Within r2SCAN, Mn2Co2NiRhAl2 [No. 115] (remark: metallic, and in good metals electrons carry most of the heat) is found to have a K/G of 1.76, a compressional wave velocity of 6.49 km s⁻¹, a shear wave velocity of 3.69 km s⁻¹, an average sound velocity of 4.10 km s⁻¹, a θD of 531 K and a lower limit of lattice thermal conductivity of 1.5 W m⁻¹ K⁻¹.
ThPSe [No. 129] was studied in r2SCAN (remark: metallic, and in good metals electrons carry most of the heat), where its K/G equals 2.12, its compressional wave velocity equals 4.35 km s⁻¹, its shear wave velocity equals 2.34 km s⁻¹, its average sound velocity equals 2.61 km s⁻¹, its θD equals 272 K and its lower limit of lattice thermal conductivity equals 0.61 W m⁻¹ K⁻¹.